Within HSE06 + SOC, the AlxGa1−xAs (x = 0.375)–AlAs1−xPx (x = 0.3125) heterointerface, strained to GaAs (001) is found to have a conduction band lineup (AlAs0.6875P0.3125 measured from Al0.375Ga0.625As) of -0.356 eV, a valence band lineup (Al0.375Ga0.625As measured from AlAs0.6875P0.3125) of 0.474 eV, a calculated band gap of Al0.375Ga0.625As of 1.81 eV and a calculated band gap of AlAs0.6875P0.3125 of 1.93 eV. Within HSE06 + SOC, ZnSe/Hg0.125Mg0.875S on GaAs(001) is found to have a conduction band lineup (Hg0.125Mg0.875S measured from ZnSe) of -0.067 eV, a valence band lineup (ZnSe measured from Hg0.125Mg0.875S) of 1.164 eV, a calculated band gap of ZnSe of 2.318 eV and a calculated band gap of Hg0.125Mg0.875S of 3.415 eV. the InP1−xSbx (x = 0.1875)–AlxGa1−xSb (x = 0.875) heterointerface, strained to In0.125Al0.875Sb (001) was studied in HSE06 + SOC, where its conduction band lineup (Al0.875Ga0.125Sb measured from InP0.8125Sb0.1875) equals 1.03 eV, its valence band lineup (InP0.8125Sb0.1875 measured from Al0.875Ga0.125Sb) equals -0.148 eV, its calculated band gap of InP0.8125Sb0.1875 equals 0.492 eV and its calculated band gap of Al0.875Ga0.125Sb equals 1.38 eV. LaScO3/KTaO3 on LaScO3(001) was studied in a dielectric-dependent hybrid + SOC (remark: this method failed a lab check: barrier for electrons), where its conduction band lineup (KTaO3 measured from LaScO3) equals -2.461 eV.